compound & space group & functional & Ag 4d orbital occupancy per atom & barycentre of the filled part of the Ag 4d band referenced to the Fermi energy [eV] & Au 5d orbital occupancy per atom & barycentre of the filled part of the Au 5d band referenced to the Fermi energy [eV] & In 5s orbital occupancy per atom & barycentre of the filled part of the In 5s band referenced to the Fermi energy [eV] \\
\hline
Ca4Ag2AuIn intermetallic & No. 166 & r²SCAN & 9.9 & -4.82 & 9.9 & -4.67 & 1.6 & -5.15 \\